Compound	Space group	System	Functional	Remark	Defect formation energy with E$_F$ halfway between the VBM and CBM [eV]
Zr$_2$Pt$_2$GaBi	I-42d	hydrogen interstitial (H$_{i}$), under the most favorable growth conditions for the defect	r2SCAN with HSE06 band edges	-	1.25
BaIn$_2$O$_4$	P2$_1$/m	oxygen interstitial (O$_{i}$), under the most favorable growth conditions for the defect	r2SCAN with HSE06 band edges	-	2.02
Mg$_3$Sb$_2$	P-3m1	magnesium interstitial (Mg$_{i}$), under the most favorable growth conditions for the defect	r2SCAN+rVV10 with HSE06 band edges	further charges may be stable	0.83
MoN$_2$	P6$_3$/mmc	molybdenum vacancy (VMo), μ$_i$ fixed by the host's decomposition phases	r2SCAN with HSE06 band edges	further charges may be stable	5.09
MgHgZn2S4	I-42m	Al on Mg's site, in the growth that favours it most	r2SCAN with HSE06 band edges	-	-0.15
HgCdTe2	Pmn21	interstitial Te, in the growth that favours it most	r2SCAN+rVV10 with HSE06 band edges	further charges may be stable	1.38
Cs2GeCl6	Fm-3m	Cs vacancy, in the growth that favours it most	r2SCAN+rVV10 with HSE06 band edges	-	1.93
BaZnAsF	P4/nmm	aluminum replacing zinc (AlZn), under the most favorable growth conditions for the defect	r2SCAN with HSE06 band edges	further charges may be stable	-0.27